First-principles data

BaSrBi2O6 (P21) / HSE06 + spin-orbit coupling / thermoelectric power of the undoped crystal at 600 K with density-of-states scattering: -807 μV K⁻¹ / thermoelectric power of the undoped crystal at 900 K with density-of-states scattering: -531 μV K⁻¹